First-principles data

1. Au2 La8 Si1 (space group #12): DFT (r2SCAN) energy above hull 41 meV/atom, cohesive energy 4.37 eV/atom, states at Fermi level 0.93 per eV per atom, unenhanced Sommerfeld coefficient 24.2 mJ/(mol K²), density 7.47 g/cm³, formation energy with spin-orbit coupling -0.481 eV/atom
2. dititanium nitride (Ti2N) (space group #58), at the lattice parameters of Hf2N: PBEsol+DMFT electronic heat capacity coefficient γ 5.967 mJ/(mol K²)
3. F1 Mo1 Te3 Ti1 (space group #156): r2SCAN+rVV10 isochoric heat capacity (50 K) 47.4 J/(mol K), isochoric heat capacity (100 K) 96.0 J/(mol K), isochoric heat capacity (200 K) 130.8 J/(mol K), isochoric heat capacity (298 K) 140.4 J/(mol K), isochoric heat capacity (600 K) 147.0 J/(mol K), isochoric heat capacity (1000 K) 148.8 J/(mol K)
4. CoPSe (space group Pmn21): DFT (r2SCAN) energy above hull 23 meV/atom, cohesive energy 4.00 eV/atom, states at Fermi level 0.02 per eV per atom, unenhanced Sommerfeld coefficient 0.15 mJ/(mol K²), density 6.29 g/cm³; vs experimental value: CoPSe (pyrite-type derivative, Pa-3): density = 6.29 g/cm³ (298 K, high-pressure modification, X-ray density)
5. Hf2TiO6 (space group P42/mnm): DFT (r2SCAN) isochoric heat capacity (50 K) 26.1 J/(mol K), isochoric heat capacity (100 K) 68.4 J/(mol K), isochoric heat capacity (200 K) 135.9 J/(mol K), isochoric heat capacity (298 K) 171.9 J/(mol K), isochoric heat capacity (600 K) 207.9 J/(mol K), isochoric heat capacity (1000 K) 217.8 J/(mol K)
6. C1 N3 V6 (space group #146): DFT (r2SCAN) energy above hull 46 meV/atom, cohesive energy 6.02 eV/atom, states at Fermi level 0.43 per eV per atom, unenhanced Sommerfeld coefficient 10.0 mJ/(mol K²), density 6.08 g/cm³
7. YIr2Al5 (space group Immm): DFT (r2SCAN) energy above hull 140 meV/atom, cohesive energy 5.35 eV/atom, states at Fermi level 0.43 per eV per atom, unenhanced Sommerfeld coefficient 8.16 mJ/(mol K²), density 7.15 g/cm³, formation energy with spin-orbit coupling -0.805 eV/atom
8. Ag1 Al4 Au3 Ba2 (space group #115): DFT (r2SCAN) energy above hull 51 meV/atom, cohesive energy 3.71 eV/atom, states at Fermi level 0.58 per eV per atom, unenhanced Sommerfeld coefficient 13.7 mJ/(mol K²), density 7.87 g/cm³, formation energy with spin-orbit coupling -0.570 eV/atom
9. NaCl-type protactinium nitride (PaN): r2SCAN, harmonic, at constant volume harmonic heat capacity at 298 K by r2SCAN 42.6 J/(mol K)
10. Ag1 Ga6 In12 (space group #148): DFT (r2SCAN) cohesive energy 2.50 eV/atom, states at Fermi level 0.39 per eV per atom, unenhanced Sommerfeld coefficient 17.5 mJ/(mol K²), density 6.76 g/cm³
11. V8Pt (space group I4/mmm): DFT (r2SCAN) energy above hull 24 meV/atom, cohesive energy 5.01 eV/atom, states at Fermi level 0.99 per eV per atom, unenhanced Sommerfeld coefficient 20.88 mJ/(mol K²), density 8.31 g/cm³, formation energy with spin-orbit coupling -0.233 eV/atom
12. ScPtPdZn (space group I-4m2), (100) surface, 4.1 Å film: PBEsol+DMFT electronic heat capacity coefficient γ 5.556 mJ/(mol K²)